| formula | symmetry | functional | result |
|---|---|---|---|
| rhombohedral indium gallium aluminum phosphide In2GaAlP4 | #160 | r2SCAN | average volume per atom 23.0 Å3/atom |
| tetragonal titanium vanadium palladium nitride Ti2VPdN | #123 | r2SCAN | distance between the nearest vanadium and nitrogen atoms 1.95 angstrom; distance between the nearest titanium and nitrogen atoms 2.06 angstrom; distance between the nearest titanium and palladium atoms 2.84 angstrom |
| orthorhombic intermetallic HfTa2Ga | #63 | r2SCAN | principal EFG component Vzz at the Hf site 14.3 ×10²¹ V/m²; electric field gradient asymmetry η at the hafnium nucleus 0.97; absolute value of the nuclear quadrupole coupling constant of hafnium 1163 MHz; highest NQR transition frequency for Hf 224 MHz; principal EFG component Vzz at the Ga site -3.50 ×10²¹ V/m²; electric field gradient asymmetry η at the gallium nucleus 0.76 |
| monoclinic manganese indium tin sulfide MnInSn2S5 | #4 | r2SCAN+rVV10 | C46 0.0 GPa |